Calculated properties

Sc2SeS2 in Immm, (010) facet by r2SCAN+rVV10 -> E_surf 0.6 J m⁻²
AgCuAu3Sn3 in P3m1, (10-10)-plane biaxial strain: -3% by r²SCAN -> D(E) averaged from about 0.2 eV below to about 0.2 eV above EF 0.384 states/eV per atom, mean in-plane normal stress in the tension-positive convention -2.047 GPa
UCu4Al8 in I4/mmm by r²SCAN -> number of 3p electrons per aluminum atom in filled states 2.3, band center ε_3p − EF of occupied Al states -4.28 eV
Sr6RhPt2 in P-31m by r²SCAN -> heat of formation -0.5 eV atom⁻¹